Calculated properties

| compound | space group | system | theory | remark | result |
|---|---|---|---|---|---|
| Fe2CoCu | I4/mmm | - | Meep, on r2SCAN | - | wire-grid polarizer extinction ratio at 193 nm 13.0 dB; WGP transmittance at 193 nm 26 % |
| monoclinic KLaSe4Si | P21 | - | Meep, on r2SCAN with the gap of HSE06 | - | wire-grid polarizer extinction ratio at 193 nm 33.9 dB; WGP transmittance at 193 nm 24 % |
| Ti2In2N | P63/mmc | - | Meep, on r2SCAN | - | wire-grid polarizer extinction ratio at 193 nm 11.8 dB; WGP transmittance at 193 nm 28 % |
| cubic O2Po | Fm-3m | gap: HSE06, wavelength: 193, period: 100, width: 30, height: 150 | an index that was given by hand | with an index that was given by hand | wire-grid polarizer extinction ratio at 193 nm 28.6 dB; WGP transmittance at 193 nm 31 %; thin-film refractive index (n) at λ = 193 nm 2.87; extinction coefficient k of the film at 193 nm 2.50 |
| hexagonal GdInMg | P-62m | - | Meep, on r2SCAN | - | wire-grid polarizer extinction ratio at 193 nm 10.0 dB; WGP transmittance at 193 nm 26 % |
| orthorhombic Cu5O24Ta4Ti4Zn | P222 | - | Meep, on r2SCAN+U with the gap of HSE06 | - | wire-grid polarizer extinction ratio at 193 nm 53.3 dB; WGP transmittance at 193 nm 28 % |
| trigonal Co2La9Sn3 | P-3m1 | - | Meep, on r2SCAN | - | wire-grid polarizer extinction ratio at 193 nm 6.3 dB; WGP transmittance at 193 nm 27 % |
| trigonal SSb3Te2 | P-3m1 | - | Meep, on r2SCAN+rVV10 | - | wire-grid polarizer extinction ratio at 193 nm 6.7 dB; WGP transmittance at 193 nm 20 % |
| monoclinic CaGeN3NaSr | C2/c | - | Meep, on r2SCAN with the gap of HSE06 | - | wire-grid polarizer extinction ratio at 193 nm 37.6 dB; WGP transmittance at 193 nm 25 % |